Ti2MnFe3 in P63/mmc
functional: DFT-r2SCAN
elongation of the Wulff polyhedron: 1
equilibrium morphology flatness: 1.03
surface area fraction of the dominant form on the equilibrium crystal shape: 31 %
Wulff-averaged surface energy: 2.41 J/m²
formation energy E_f of 5 nm NPs: 0.071 eV/atom
sphericity of the Wulff shape: 0.98

Ti₄N in Cmmm
functional: r²SCAN+rVV10
elongation of the Wulff polyhedron: 1.06
equilibrium morphology flatness: 1
surface area fraction of the dominant form on the equilibrium crystal shape: 24 %
Wulff-averaged surface energy: 2.457 J/m²
formation energy E_f of 5 nm NPs: -0.590 eV/atom
sphericity of the Wulff shape: 0.95

Sc₂Co₁₂Ge₇ in P6̄
functional: DFT-r2SCAN
elongation of the Wulff polyhedron: 1.13
equilibrium morphology flatness: 1
Wulff-averaged surface energy: 1.60 J/m²
formation energy E_f of 5 nm NPs: -0.023 eV/atom
sphericity of the Wulff shape: 0.96

TaW in Cmmm
functional: DFT-r2SCAN
elongation of the Wulff polyhedron: 1.02
equilibrium morphology flatness: 1.018
Wulff-averaged surface energy: 3.11 J/m²
formation energy E_f of 5 nm NPs: 0.354 eV/atom
sphericity of the Wulff shape: 0.94